Pnma CaZrO3(001) on P-4m2 AlGaAs2(100) [zincblende (110)] by r²SCAN+rVV10 with HSE06 band edges -> VBO (CaZrO3 − AlGaAs2) -3.41 eV, CBO (CaZrO3 − AlGaAs2) 0.473 eV
orthorhombic Ag2SO4 (001) on cubic CdF2 (111) by r²SCAN+rVV10 with HSE06 band edges -> VBO (Ag2SO4 − CdF2) 2.89 eV, CBO (Ag2SO4 − CdF2) 0.829 eV
cubic AlAs (110) on perovskite LaRhO3 (001) by r²SCAN+rVV10 with HSE06 band edges -> VBO (AlAs − LaRhO3) 0.88 eV, CBO (AlAs − LaRhO3) 0.71 eV
cubic Mg3NF3 (100) on wurtz-stannite AgCd2GaS4 (100) by r²SCAN+rVV10 with HSE06 band edges -> VBO (Mg3NF3 − AgCd2GaS4) -0.44 eV, CBO (Mg3NF3 − AgCd2GaS4) 2.81 eV
cubic AlAs (110) on tetragonal CuGaSe2 (110) by r²SCAN+rVV10 -> VBO (AlAs − CuGaSe2) -0.44 eV
orthorhombic NiFe2O4 (101) [spinel (111)] on 4H SiC (10-10) by r²SCAN+rVV10 with HSE06 band edges -> VBO (NiFe2O4 − SiC) -0.40 eV, CBO (NiFe2O4 − SiC) -1.02 eV
Pnna BiNbO4(010) on Pbam PbZrO3(011) by r²SCAN+rVV10 with HSE06 band edges -> VBO (BiNbO4 − PbZrO3) -0.59 eV
cubic Ar (110) on orthorhombic Ca3SiO (001) by r²SCAN+rVV10 with HSE06 band edges -> VBO (Ar − Ca3SiO) -9.67 eV, CBO (Ar − Ca3SiO) 0.192 eV
pyrochlore Gd2Sn2O7 (110) on cubic AlP (110) by r²SCAN+rVV10 with HSE06 band edges (remark: 4f levels left out) -> VBO (Gd2Sn2O7 − AlP) -3.14 eV, CBO (Gd2Sn2O7 − AlP) -0.852 eV
P63/mmc MoSe2(0001) on R-3c CaCO3(0001) by r²SCAN+rVV10 with HSE06 band edges -> VBO (MoSe2 − CaCO3) 1.88 eV, CBO (MoSe2 − CaCO3) -3.85 eV
cubic NaCl (110) on trigonal Si3N4 (10-10) by r²SCAN+rVV10 with HSE06 band edges -> VBO (NaCl − Si3N4) -1.60 eV, CBO (NaCl − Si3N4) -1.05 eV
Ima2 Ca2Al2O5(010) on P42/nmc HfO2(100) by r²SCAN+rVV10 with HSE06 band edges -> VBO (Ca2Al2O5 − HfO2) 0.42 eV, CBO (Ca2Al2O5 − HfO2) -0.60 eV
cubic CdTe (110) on cation-ordered rock-salt Li3NbO4 (110) by r²SCAN+rVV10 with HSE06 band edges -> VBO (CdTe − Li3NbO4) 2.73 eV, CBO (CdTe − Li3NbO4) -1.46 eV
cubic ZnS (110) on tetragonal Si3Ge (112) [diamond structure (110)], fit 4 by r²SCAN+rVV10 (remark: this method missed its lab check) -> VBO (ZnS − Si3Ge) -1.72 eV, CBO (ZnS − Si3Ge) 0.53 eV
tetragonal CuInSe2 (101) on tetragonal CuGaSe2 (101), fit 2 by r²SCAN+rVV10 (remark: not checked against measurements) -> VBO (CuInSe2 − CuGaSe2) 0.02 eV, CBO (CuInSe2 − CuGaSe2) -0.54 eV
rhombohedral CdCN2 (11-20) on wurtz-stannite Cu2CdSiS4 (010) by r²SCAN+rVV10 with HSE06 band edges -> VBO (CdCN2 − Cu2CdSiS4) -0.402 eV, CBO (CdCN2 − Cu2CdSiS4) 0.838 eV
orthorhombic SrCaSn (001) on cubic C (111) by r²SCAN+rVV10 with HSE06 band edges -> VBO (SrCaSn − C) 1.34 eV, CBO (SrCaSn − C) -3.35 eV
Fd-3m Ge(100) on I-42d MgSiAs2(001), fit 2 by r²SCAN+rVV10 with HSE06 band edges (remark: this method missed its lab check) -> VBO (Ge − MgSiAs2) 1.52 eV, CBO (Ge − MgSiAs2) 0.44 eV
tetragonal BaHI (001) on tetragonal Ba2HfS4 (001) by r²SCAN+rVV10 with HSE06 band edges -> VBO (BaHI − Ba2HfS4) -0.448 eV, CBO (BaHI − Ba2HfS4) 1.42 eV
R-3m YOF(0001) on F-43m BN(110) by r²SCAN+rVV10 with HSE06 band edges -> VBO (YOF − BN) 0.186 eV, CBO (YOF − BN) 1.05 eV
P212121 BaSiO3(001) on Pnma GeS(100) by r²SCAN+rVV10 with HSE06 band edges -> VBO (BaSiO3 − GeS) -2.56 eV, CBO (BaSiO3 − GeS) 2.21 eV
orthorhombic LaYO3 (100) on marcasite-type OsSb2 (010) by r²SCAN+rVV10 with HSE06 band edges -> VBO (LaYO3 − OsSb2) -2.07 eV, CBO (LaYO3 − OsSb2) 3.40 eV
tetragonal TlInTe2 (100) on tetragonal KInTe2 (100) by r²SCAN+rVV10 with HSE06 band edges -> VBO (TlInTe2 − KInTe2) 0.594 eV, CBO (TlInTe2 − KInTe2) -0.103 eV
orthorhombic GeSe (001) on monoclinic AlNbO4 (20-1) by r²SCAN+rVV10 with HSE06 band edges -> VBO (GeSe − AlNbO4) 2.60 eV, CBO (GeSe − AlNbO4) -1.19 eV